Computed values

According to r2SCAN+rVV10, Zn₃SnSe₅ (R3m, No. 160) has a magnetic moment per formula unit of 0.00 μB.
According to DFT (r2SCAN), MnCu₅Sb (P4/mmm, No. 123) (remark: another spin order may be lower) has a net magnetic moment of 4.38 μB per formula unit.
According to r2SCAN+U, CsEuFeO₃ (Cmcm, No. 63) has a net magnetic moment of 2.00 μB per formula unit.
At the DFT (r2SCAN) level, Pr₂Pd₂O₇ (Fd3̄m, No. 227) (remark: 4f moments left out) shows a total spin moment of 0.00 μB/formula unit.
At the DFT-PBE level, Fe2PtPd (Pmmm) (remark: another spin order may be lower) shows a total magnetic moment of 6.65 μB/formula unit.
According to rMS-RPBEl, HfIrPtNi (Pmmm, No. 47) has a net magnetic moment of 0.59 μB per formula unit.
At the r2SCAN+rVV10 level, SnS₃ (P4̄2₁m, No. 113) shows a net moment of 0.00 μB/formula unit.
According to DFT (r2SCAN), K₂Ta₂O₅ (P4/mmm, No. 123) has a net moment per formula unit of 0.00 μB.
According to DFT (r2SCAN), HfZr₄N₅ (I4/m, No. 87) has a magnetic moment of 0.00 μB/formula unit.
At the DFT (r2SCAN) level, FeIr₃ (Cmmm, No. 65) shows a net moment of 0.00 μB/formula unit.
At the DFT (r2SCAN) level, Sr₂SiB₂O₇ (P4̄2₁m, No. 113) shows a magnetic moment of 0.00 μB/formula unit.
At the DFT (r2SCAN) level, orthorhombic zinc monoarsenide shows a total spin moment per formula unit of 0.00 μB.
According to DFT (r2SCAN), ZnMnTiS₄ (Imma, No. 74) has a total spin moment of 0.00 μB per formula unit.
According to DFT-PBE, 24R-silicon carbide has a total magnetic moment of 0.00 μB/formula unit.
According to DFT (r2SCAN), ThN2 (C2/c) has a magnetic moment per formula unit of 0.00 μB.
At the r2SCAN+rVV10 level, KAg₃VSe₄ (P4̄3m, No. 215) shows a net moment of 0.00 μB/formula unit.
According to hybrid DFT (HSE06), AgCuF₆ (R3̄, No. 148) has a total magnetic moment of 0.00 μB/formula unit.
According to DFT (r2SCAN), Ba4Al6O13 (C2) has a total spin moment of 0.00 μB/formula unit.
At the r2SCAN+U level, FeCr₃O₆ (R3, No. 146) shows a net magnetic moment per f.u. of 4.0 Bohr magnetons.
According to DFT (r2SCAN), AuAlGeSe₄ (Pccm, No. 49) has a total spin moment per formula unit of 0.00 μB.
According to optB86b-vdW, Ba2ZrVS6 (P-3m1) has a net moment of 0.46 μB/formula unit.
According to DFT (r2SCAN), ScFeAl₅ (P4/mmm, No. 123) has a net magnetic moment of 0.00 μB per formula unit.
According to DFT (r2SCAN), RbKV₂F₁₀ (Pmc2₁, No. 26) has a net magnetic moment of 0.00 μB per formula unit.
According to DFT-PBEsol, Nb₃Co₃Ge₂Si (P6̄2m, No. 189) (remark: doubtful; another spin order may be lower) has a net moment of 1.43 μB/formula unit.